First-principles data

With Boltzmann equation in the hybrid HSE06, we obtain for SrBi3Fe3TiO12 (space group R3) a ratio of coherences' conductivity κ<sub>C</sub> to total lattice thermal conductivity at 300 K (Boltzmann equation, HSE06) of 34.21 % and a mean phonon Γ/ω (HSE06, 300 K) of 5.2 %. Calculations on Na<sub>3</sub>BP<sub>2</sub> (space group P2<sub>1</sub>/c) with Boltzmann equation in the hybrid HSE06 yield a ratio of coherences' conductivity κ<sub>C</sub> to total lattice thermal conductivity at 300 K (Boltzmann equation, HSE06) of 38.82 %, a max-to-min anisotropy ratio of the phonon thermal conductivity at 300 K from HSE06 BTE calculations of 1.33, a lattice thermal conductivity along the least conductive direction at 300 K (BTE, HSE06) of 0.84 W/(m·K), a mean ratio of phonon linewidth to phonon frequency at 300 K from the Boltzmann equation with HSE06 force constants of 6.16 % and a HSE06 lattice thermal conductivity κ<sub>lat</sub> at 300 K, averaged over x, y and z of 0.948 W/(m·K). Calculations on SrMo2O2(P2O7)2 (space group P21/c) with Boltzmann equation in the hybrid HSE06 yield a ratio of coherences' conductivity κ<sub>C</sub> to total lattice thermal conductivity at 300 K (Boltzmann equation, HSE06) of 19.78 % and a mean ratio of phonon linewidth to phonon frequency at 300 K from the Boltzmann equation with HSE06 force constants of 1.98 %. With Boltzmann equation in the hybrid HSE06, we obtain for Ga2AlP3 (space group I-4m2) a ratio of coherences' conductivity κ<sub>C</sub> to total lattice thermal conductivity at 300 K (Boltzmann equation, HSE06) of 0.15 %, a max-to-min anisotropy ratio of the phonon thermal conductivity at 300 K from HSE06 BTE calculations of 1.37, a lattice thermal conductivity along the least conductive direction at 300 K (BTE, HSE06) of 40.60 W/(m·K), a mean ratio of phonon linewidth to phonon frequency at 300 K from the Boltzmann equation with HSE06 force constants of 0.48 % and a HSE06 lattice thermal conductivity κ<sub>lat</sub> at 300 K, averaged over x, y and z of 50.7 W/(m·K). With Boltzmann equation in the hybrid HSE06, we obtain for pyrite-type MgSe<sub>2</sub> a ratio of coherences' conductivity κ<sub>C</sub> to total lattice thermal conductivity at 300 K (Boltzmann equation, HSE06) of 2.40 %, a max-to-min anisotropy ratio of the phonon thermal conductivity at 300 K from HSE06 BTE calculations of 1.00, a lattice thermal conductivity along the least conductive direction at 300 K (BTE, HSE06) of 6.40 W/(m·K), a mean phonon Γ/ω (HSE06, 300 K) of 1.3 % and an average κ<sub>L</sub> at 300 K (HSE06, BTE) of 6.40 W/(m·K).